formula  space group  case  theory  remark  result  observed
monoclinic HfTi$_{12}$Sn$_3$O$_{32}$  No. 5  (11-1)-oriented surface  r2SCAN meta-GGA  -  surface energy per unit area 1.31 J/m²  -
Mn4Co5Ga  P4/mmm  (001) surface, ending in half a plane of Ga over Co  r2SCAN meta-GGA  -  Co magnetic moment (topmost sites, within atomic spheres) 1.82 μB; Mn magnetic moment (topmost sites, within atomic spheres) 3.30 μB  -
InGaZnO4  P2/m  interstitial F next to interstitial H, an ordered alloy  HSE06 hybrid DFT  F_i–H_i(+2) is lower with its parts further apart; the host may rearrange around F_i–H_i(+2)  spin magnetic moment in the +2 charge state 2 μB  -
tetragonal MgCu$_2$WN$_4$  No. 121  -1.5% [100] uniaxial strain  PET-MAD-S 1.6 (machine-learned potential)  -  E(ε) − E(0) 0.649 meV atom⁻¹; stress along the uniaxial loading direction (positive for tension) -1.251 GPa  -
monoclinic CaGaSb$_2$  No. 12  -  r2SCAN meta-GGA  -  E$_f$ -0.55 eV atom⁻¹  -
CaMg2Cu3  P4/mmm  -  PET-OMat-S (machine-learned potential)  -  E$_f$ -0.06 eV atom⁻¹  -
hexagonal Zr$_5$AlSb$_3$  No. 193  -  r2SCAN meta-GGA  -  V$_{zz}$(Al) 0.86 ×10²¹ V/m²; aluminum electric field gradient (EFG) asymmetry parameter 0.00; magnitude of e²qQ/h at the Al site 3.04 MHz; highest zero-field quadrupole resonance frequency of the Al nuclei 0.911 MHz; V$_{zz}$(Sb) -6.42 ×10²¹ V/m²; antimony electric field gradient (EFG) asymmetry parameter 0.37  -
monoclinic SrV$_2$O$_6$  No. 12  lattice parameters set to BaV$_2$O$_6$ values  PET-OMat-S (machine-learned potential)  -  lowest zone-center optical phonon frequency (negative if imaginary) 85.69 cm⁻¹  -
MnAu2  I4/mmm  -  HSE06 hybrid DFT  -  DOS within ~0.2 eV of E$_F$ 0.307 states/eV per atom; spin polarisation near the Fermi level -20.38 %; highest spin moment of any atom 4.421 μB  ordered moment = 3.04 μB (tetragonal, for Mn, 290 K)
tetragonal Ta$_3$Ge  No. 86  (210)-oriented surface  r2SCAN meta-GGA  perhaps lowered by a distortion  surface energy per unit area 2.50 J/m²  -
tetragonal SrMgLiSi$_2$  No. 131  lattice parameters set to SrMgZnSi$_2$ values  PET-OMat-S (machine-learned potential)  -  bulk elastic modulus 48 GPa  -
tetragonal LaBiCu$_2$O$_2$Se$_2$  No. 99  Ni substituting for Cu  r2SCAN with HSE06 band edges  -  zero-phonon energy for hole capture at a centre of charge 0 0.84 eV; lattice reorganization energy λ (h⁺ capture, initial q = 0) 0.26 eV; average phonon energy ⟨ħω⟩ for hole trapping at a defect of charge 0 18 meV; lower bound on the HR factor for hole capture at charge 0 14.2; classical energy barrier for hole capture by multiphonon emission at charge 0 0.33 eV; photoluminescence peak energy for radiative recombination of a valence-band hole with the defect in charge state 0 0.58 eV  -
trigonal Ti$_2$SnO$_6$  No. 150  -  r2SCAN meta-GGA  -  density ρ 5.32 g/cc; ΔE vs. competing phases 30 meV atom⁻¹; E$_{coh}$ per atom 6.11 eV atom⁻¹  -
hexagonal Ni$_3$C  No. 182  neutral C self-interstitial, Ni-rich environment, 24 atoms per supercell  HSE06 hybrid DFT  doubtful: it includes the strain energy of another functional's geometry  energy of formation 0.10 eV  -
orthorhombic Ca$_2$CuGe$_2$Si  No. 69  -  r2SCAN meta-GGA  -  shortest Cu–Si distance 2.26 Å; shortest Cu–Ge distance 2.34 Å; shortest Ca–Ge distance 3.18 Å; shortest Ca–Si distance 3.19 Å  -
CeNi9Si2  I41/amd  Co substituting for Ni (12-fold site), 1 in 18  r2SCAN+rVV10  -  DOS within ~0.4 eV of E$_F$ 1.041 states/eV per atom  -
rhombohedral BSe  No. 166  pressurized to 0.5 GPa  r2SCAN+D3(BJ)  -  lowest zone-center optical phonon frequency (negative if imaginary) 133.2 cm⁻¹  -
monoclinic Rb$_6$Si$_2$O$_7$  No. 14  -  r2SCAN meta-GGA  -  ⟨V$_{Bader}$⟩(Rb) 25.4 Å3; ⟨V$_{Bader}$⟩(Si) 2.9 Å3; ⟨V$_{Bader}$⟩(O) 18.1 Å3  -
cubic Ba$_4$Pd  No. 221  -  DFT (PBEsol)  -  Hill-averaged Poisson ratio 0.252; longitudinal wave velocity of the polycrystalline aggregate 2.558 km/s; S-wave velocity of the polycrystalline material 1.473 km/s; Debye temperature (elastic) 132.8 K  -
cubic GaN  -  Si substituting for Ga  HSE06 hybrid DFT  further charges may be stable  transition level ε(+/0) measured from the VBM 2.98 eV; transition level ε(+/0) measured down from the CBM 0.03 eV  GaN (P63mc): defect level below the conduction band = 0.4 eV (for Si, deep trap associated with Si, not the shallow donor), defect level below the conduction band = 17 meV (for Si, donor on Ga site, at donor concentration 3e17 cm-3)
orthorhombic perovskite SrRhO$_3$  -  -  r2SCAN meta-GGA  -  largest atomic magnetic moment 0.50 μB; spontaneous magnetization 0.19 T; unsigned degree of spin polarisation at E$_F$ 100 %; lowest energy among non-FM spin configurations, referenced to FM 27 meV per magnetic atom  -
cubic K$_2$Hg(CN)$_4$  No. 227  -  rVV10  -  elastic constant C$_{33}$ 23.0 GPa; elastic constant C$_{44}$ 1.2 GPa; elastic constant C$_{66}$ 1.2 GPa  -
layered perovskite Sr$_2$RuO$_4$  No. 139  -  r2SCAN meta-GGA  has imaginary modes; may be too low, without LO-TO splitting  maximum phonon wavenumber 761 cm⁻¹  -
tetragonal TaFeRh$_2$  No. 123  -  PBEsol+SOC  -  DOS within ~0.2 eV of E$_F$ 0.853 states/eV per atom; highest spin moment of any atom 1.816 μB; maximum absolute local orbital moment 0.080 μB  -